Computed values

Formula, Symmetry, System, Theory, Remark, Result
CaP2Pt2Y, "P-3m1, trigonal", -, r2SCAN, -, EFG Vzz (Ca) -0.64 ×10²¹ V/m²; EFG asymmetry parameter η at the Ca site 0.00; Ca quadrupolar coupling constant CQ (absolute value) 0.633 MHz; Ca NQR frequency ν_NQR (highest line) 0.136 MHz; EFG Vzz (Y) -1.08 ×10²¹ V/m²; EFG asymmetry parameter η at the Y site 0.00
SrS2O6, R3, "sheet, 4 layers", N12-SX, "doubtful: the cells may differ in a second way, such as a distortion that only some of them made, so their differences needn't come from the stated change", calculated lowest direct band-gap energy E_dir 7.460 eV